{"formula": "CaRh2Ge2", "sg": "I4/mmm", "xc": "DFT (r2SCAN)", "u_rms,∥c(Ca, 298 K) [Å]": 0.096, "r.m.s. amplitude of thermal vibration of Ca transverse to the c-axis at T = 298 K [Å]": 0.091, "u_rms,∥c(Rh, 298 K) [Å]": 0.078, "r.m.s. amplitude of thermal vibration of Rh transverse to the c-axis at T = 298 K [Å]": 0.064, "u_rms,∥c(Ge, 298 K) [Å]": 0.076, "r.m.s. amplitude of thermal vibration of Ge transverse to the c-axis at T = 298 K [Å]": 0.072}
{"formula": "C₁₄H₁₇IO₃", "sg": "P1̄", "xc": "r²SCAN+rVV10 shifted to the HSE06 gap", "RI (long-wavelength limit)": 1.72, "electronic dielectric constant": 2.97, "n at 589 nm": 1.76, "zero-frequency electronic birefringence Δn(0)": 0.083, "Δn at 589 nm": 0.087, "V-number": 30}